First-principles data

Task: estimate the r2SCAN result for Sn₂Co₄CaGe₄ (space group #121).
Answer: permittivity at 633 nm (ε1) 17 and permittivity at 633 nm (ε2) 25

Q: What does r2SCAN give for NiB₃ (space group #4)?
A: The volume is 7.9 Å³ per atom.

Q: What does r2SCAN give for ZnAu₅Sc₄ (space group #123)?
A: The resistivity times mean free path along worst axis is 22.9 ×10⁻¹⁶ Ω m².

Task: estimate the r2SCAN+U result for FeYSr₂O₅ (space group #36).
Answer: rms displacement at 298 K (Sr, a) 0.075 Å, rms displacement at 298 K (Sr, b) 0.080 Å, rms displacement at 298 K (Sr, c) 0.095 Å, rms displacement at 298 K (Y, a) 0.061 Å, rms displacement at 298 K (Y, b) 0.072 Å and rms displacement at 298 K (Y, c) 0.076 Å

Task: estimate the r2SCAN result for a random alloy of Al1.25As0.75O3 (space group R-3c) (remark: The cell didn't keep the structure that is given, since its atoms moved up to 2.1 Å from their sites, so its values are those of a distorted form; The semilocal gap was 0.09 eV narrower at other k-points than at the end members' valleys, so the gap is too wide by about that).
Answer: mean lengths of the given structures bonds (Al–O) 1.86 Å and mean lengths of the given structures bonds (As–O) 1.84 Å

Task: estimate the r2SCAN result for TaSrGe₃ (space group #194).
Answer: unscreened plasma energy of free electrons 3.22 eV, least unscreened plasma energy over polarisations 2.84 eV, lowest plasmon 15.55 eV, sunlight absorbed by an opaque piece 48 %, daylight through a 10 nm film 23 % and width of hyperbolic range 0.00 eV

Task: estimate the LDA result for Mo₂V₅ (space group #139).
Answer: density of states within about 0.2 eV of the Fermi level 1.247 states/eV per atom

Q: What does vdW-DF3-opt2 give for VPbO₃Cl (space group #62)?
A: The volume is 15.8 Å³ per atom.